Pt$_{9}$Cu$_{2}$In (P4/mmm); vdW-DF3-opt1; average DOS within approximately ±0.4 eV of the Fermi level 0.847 states/eV per atom